r²SCAN+rVV10 run on rhombohedral PaTm₃Tl₃S₈ (R3̄m, #166) (remark: 4f levels left out) finished: E_above_hull = 33 meV per atom, calculated density = 6.62 g cm⁻³, total magnetic moment without the 4f contribution = 0.00 μB per formula unit, formation energy with SOC = -1.711 eV atom⁻¹